Q: What does r2SCAN+rVV10 give for InYBa<sub>2</sub>Se<sub>5</sub> [Cmc2<sub>1</sub>]?
A: The unit cell volume is 1070 Å³, the number of formula units Z is 4 and the volume per atom is 29.71 Å³.

Task: estimate the PBE result for ordered Rb<sub>0.5</sub>Na<sub>0.5</sub>H [P4/mmm].
Answer: unit-cell volume 87.28 Å³ and number of atoms in the cell 4

Q: What does r2SCAN+rVV10 give for Pt<sub>2</sub>TaS<sub>4</sub> [C2/m]?
A: The volume of the unit cell is 890.0 Å³ and the number of formula units Z is 6.

Q: What does r2SCAN give for Mo2S [P4/nmm]?
A: The volume of the unit cell is 100.5 Å³, the number of atoms in the cell is 6 and the volume per atom is 16.75 Å³.